Simulation summary

## Ba5AlAt5 (C2/m)
r2SCAN+rVV10 results
closest Ba–Al contact distance: 3.31 Å
closest Ba–At contact distance: 3.58 Å

## K2TaF7 (Pnma)
r2SCAN results
closest Ta–F contact distance: 1.95 Å
closest K–F contact distance: 2.69 Å

## GaCr5S8 (Cm)
r2SCAN results
closest Cr–S contact distance: 2.34 Å
closest Ga–S contact distance: 2.91 Å

## Ta5CrMn4 (P4/mmm)
r2SCAN results
closest Ta–Mn contact distance: 2.64 Å
closest Ta–Cr contact distance: 2.67 Å